Computed values

1. MgSn₃ intermetallic (I4/mmm, no. 139): r²SCAN plasma energy 8.72 eV, square root of the mean-square Fermi velocity 13.1 ×10⁵ m/s, ρ_0 × λ 8.76 ×10⁻¹⁶ Ω m², smallest principal plasma frequency 8.34 eV, maximum Drude plasma frequency 9.43 eV, product of bulk resistivity and mean free path (ρ_0λ) along the optimal axis 7.24 ×10⁻¹⁶ Ω m²
2. Mg₃ZrFe₈ intermetallic (R3m, no. 160): r²SCAN plasma energy 3.54 eV, square root of the mean-square Fermi velocity 3.09 ×10⁵ m/s, ρ_0 × λ 16.9 ×10⁻¹⁶ Ω m², smallest principal plasma frequency 3.37 eV, maximum Drude plasma frequency 3.63 eV, product of bulk resistivity and mean free path (ρ_0λ) along the optimal axis 16.5 ×10⁻¹⁶ Ω m²
3. CuKMnSSe₂ (Cmcm, no. 63): r²SCAN plasma energy 2.18 eV, square root of the mean-square Fermi velocity 3.40 ×10⁵ m/s, ρ_0 × λ 36.6 ×10⁻¹⁶ Ω m², smallest principal plasma frequency 1.17 eV, maximum Drude plasma frequency 2.79 eV, product of bulk resistivity and mean free path (ρ_0λ) along the optimal axis 22.9 ×10⁻¹⁶ Ω m²
4. Ba5Si3F (I4/mcm): r²SCAN plasma energy 1.68 eV, square root of the mean-square Fermi velocity 2.30 ×10⁵ m/s, ρ_0 × λ 47.4 ×10⁻¹⁶ Ω m², smallest principal plasma frequency 0.71 eV, maximum Drude plasma frequency 2.00 eV, product of bulk resistivity and mean free path (ρ_0λ) along the optimal axis 36.3 ×10⁻¹⁶ Ω m²
5. Mg₂Co₂Ga intermetallic (P4/mbm, no. 127): r²SCAN plasma energy 0.54 eV, square root of the mean-square Fermi velocity 1.99 ×10⁵ m/s, ρ_0 × λ 423 ×10⁻¹⁶ Ω m², smallest principal plasma frequency 0.54 eV, maximum Drude plasma frequency 0.55 eV, product of bulk resistivity and mean free path (ρ_0λ) along the optimal axis 359 ×10⁻¹⁶ Ω m²
6. Ca3Ag2Zn9 (Immm): r²SCAN plasma energy 4.55 eV, square root of the mean-square Fermi velocity 6.35 ×10⁵ m/s, ρ_0 × λ 16.4 ×10⁻¹⁶ Ω m², smallest principal plasma frequency 4.14 eV, maximum Drude plasma frequency 5.25 eV, product of bulk resistivity and mean free path (ρ_0λ) along the optimal axis 12.6 ×10⁻¹⁶ Ω m²
7. Rh2SnSi (P21/c): r²SCAN plasma energy 3.79 eV, square root of the mean-square Fermi velocity 4.72 ×10⁵ m/s, ρ_0 × λ 17.5 ×10⁻¹⁶ Ω m², smallest principal plasma frequency 2.56 eV, maximum Drude plasma frequency 5.13 eV, product of bulk resistivity and mean free path (ρ_0λ) along the optimal axis 10.5 ×10⁻¹⁶ Ω m²
8. TaNbC2 (R3m): r²SCAN plasma energy 1.44 eV, square root of the mean-square Fermi velocity 3.98 ×10⁵ m/s, ρ_0 × λ 107 ×10⁻¹⁶ Ω m², smallest principal plasma frequency 0.86 eV, maximum Drude plasma frequency 1.65 eV, product of bulk resistivity and mean free path (ρ_0λ) along the optimal axis 85.1 ×10⁻¹⁶ Ω m²
9. Hf₄Ru₇Si₆ (hafnium ruthenium silicide) (Im-3m, no. 229): r²SCAN plasma energy 1.17 eV, square root of the mean-square Fermi velocity 1.41 ×10⁵ m/s, ρ_0 × λ 53.8 ×10⁻¹⁶ Ω m²
10. CaInSb (calcium indium antimonide) (Cmcm, no. 63): r²SCAN+rVV10 plasma energy 1.08 eV, square root of the mean-square Fermi velocity 4.98 ×10⁵ m/s, ρ_0 × λ 229 ×10⁻¹⁶ Ω m², smallest principal plasma frequency 0.68 eV, maximum Drude plasma frequency 1.55 eV, product of bulk resistivity and mean free path (ρ_0λ) along the optimal axis 122 ×10⁻¹⁶ Ω m²
11. Ba₂Au₄BiSb₃ (barium gold bismuth antimonide) (P-4m2, no. 115): r²SCAN+rVV10 plasma energy 4.19 eV, square root of the mean-square Fermi velocity 6.80 ×10⁵ m/s, ρ_0 × λ 20.6 ×10⁻¹⁶ Ω m², smallest principal plasma frequency 2.55 eV, maximum Drude plasma frequency 4.81 eV, product of bulk resistivity and mean free path (ρ_0λ) along the optimal axis 16.0 ×10⁻¹⁶ Ω m²
12. Y5Sn4 (P63/mcm): r²SCAN plasma energy 1.91 eV, square root of the mean-square Fermi velocity 2.62 ×10⁵ m/s, ρ_0 × λ 39.8 ×10⁻¹⁶ Ω m², smallest principal plasma frequency 1.46 eV, maximum Drude plasma frequency 2.58 eV, product of bulk resistivity and mean free path (ρ_0λ) along the optimal axis 23.7 ×10⁻¹⁶ Ω m²
13. Mn₃Ru₄Ga intermetallic (Pmmm, no. 47): r²SCAN plasma energy 3.94 eV, square root of the mean-square Fermi velocity 3.74 ×10⁵ m/s, ρ_0 × λ 13.0 ×10⁻¹⁶ Ω m², smallest principal plasma frequency 3.20 eV, maximum Drude plasma frequency 4.80 eV, product of bulk resistivity and mean free path (ρ_0λ) along the optimal axis 9.48 ×10⁻¹⁶ Ω m²
14. CoRh₄Ga₃ intermetallic (Pmmm, no. 47): r²SCAN plasma energy 3.01 eV, square root of the mean-square Fermi velocity 3.96 ×10⁵ m/s, ρ_0 × λ 26.0 ×10⁻¹⁶ Ω m², smallest principal plasma frequency 2.34 eV, maximum Drude plasma frequency 3.74 eV, product of bulk resistivity and mean free path (ρ_0λ) along the optimal axis 17.3 ×10⁻¹⁶ Ω m²
15. SrCu₂Zn intermetallic (R3m, no. 160): r²SCAN plasma energy 5.89 eV, square root of the mean-square Fermi velocity 7.86 ×10⁵ m/s, ρ_0 × λ 12.1 ×10⁻¹⁶ Ω m², smallest principal plasma frequency 3.37 eV, maximum Drude plasma frequency 6.81 eV, product of bulk resistivity and mean free path (ρ_0λ) along the optimal axis 9.51 ×10⁻¹⁶ Ω m²
16. Sr₃Ga₃Si₂ (strontium gallium silicide) (Cmcm, no. 63): r²SCAN plasma energy 2.56 eV, square root of the mean-square Fermi velocity 4.29 ×10⁵ m/s, ρ_0 × λ 36.9 ×10⁻¹⁶ Ω m², smallest principal plasma frequency 1.29 eV, maximum Drude plasma frequency 3.71 eV, product of bulk resistivity and mean free path (ρ_0λ) along the optimal axis 19.3 ×10⁻¹⁶ Ω m²
17. La₂Rh₃AuGa₄ intermetallic (P-4m2, no. 115): r²SCAN plasma energy 4.20 eV, square root of the mean-square Fermi velocity 4.06 ×10⁵ m/s, ρ_0 × λ 12.1 ×10⁻¹⁶ Ω m², smallest principal plasma frequency 2.83 eV, maximum Drude plasma frequency 4.74 eV, product of bulk resistivity and mean free path (ρ_0λ) along the optimal axis 9.25 ×10⁻¹⁶ Ω m²
18. PSc₄SiTe₂ (P2/m, no. 10): r²SCAN plasma energy 3.26 eV, square root of the mean-square Fermi velocity 5.23 ×10⁵ m/s, ρ_0 × λ 25.3 ×10⁻¹⁶ Ω m², smallest principal plasma frequency 2.47 eV, maximum Drude plasma frequency 3.67 eV, product of bulk resistivity and mean free path (ρ_0λ) along the optimal axis 20.6 ×10⁻¹⁶ Ω m²
19. ordered Sr₂Mg₀.₅Zn₀.₅ (P4/mmm, no. 123): r²SCAN plasma energy 3.35 eV, square root of the mean-square Fermi velocity 4.27 ×10⁵ m/s, ρ_0 × λ 21.1 ×10⁻¹⁶ Ω m², smallest principal plasma frequency 3.03 eV, maximum Drude plasma frequency 3.50 eV, product of bulk resistivity and mean free path (ρ_0λ) along the optimal axis 19.6 ×10⁻¹⁶ Ω m²
20. Ti3MoCo2 (P4/mmm): r²SCAN plasma energy 3.77 eV, square root of the mean-square Fermi velocity 3.30 ×10⁵ m/s, ρ_0 × λ 12.2 ×10⁻¹⁶ Ω m², smallest principal plasma frequency 1.54 eV, maximum Drude plasma frequency 4.48 eV, product of bulk resistivity and mean free path (ρ_0λ) along the optimal axis 8.69 ×10⁻¹⁶ Ω m²
21. LaY2Se3 (P-3m1): r²SCAN+rVV10 plasma energy 5.17 eV, square root of the mean-square Fermi velocity 6.92 ×10⁵ m/s, ρ_0 × λ 14.2 ×10⁻¹⁶ Ω m², smallest principal plasma frequency 5.00 eV, maximum Drude plasma frequency 5.49 eV, product of bulk resistivity and mean free path (ρ_0λ) along the optimal axis 12.8 ×10⁻¹⁶ Ω m²
22. Sc3BiSb2 (C2/c): r²SCAN+rVV10 plasma energy 2.64 eV, square root of the mean-square Fermi velocity 6.80 ×10⁵ m/s, ρ_0 × λ 49.2 ×10⁻¹⁶ Ω m², smallest principal plasma frequency 2.59 eV, maximum Drude plasma frequency 2.68 eV, product of bulk resistivity and mean free path (ρ_0λ) along the optimal axis 47.7 ×10⁻¹⁶ Ω m²
23. PdCu₂ intermetallic (C2/m, no. 12): r²SCAN plasma energy 6.14 eV, square root of the mean-square Fermi velocity 7.69 ×10⁵ m/s, ρ_0 × λ 10.8 ×10⁻¹⁶ Ω m², smallest principal plasma frequency 5.83 eV, maximum Drude plasma frequency 6.50 eV, product of bulk resistivity and mean free path (ρ_0λ) along the optimal axis 9.70 ×10⁻¹⁶ Ω m²
24. Ca₂AgIn intermetallic (P4/mmm, no. 123): r²SCAN plasma energy 5.56 eV, square root of the mean-square Fermi velocity 7.29 ×10⁵ m/s, ρ_0 × λ 12.3 ×10⁻¹⁶ Ω m², smallest principal plasma frequency 5.40 eV, maximum Drude plasma frequency 5.64 eV, product of bulk resistivity and mean free path (ρ_0λ) along the optimal axis 12.1 ×10⁻¹⁶ Ω m²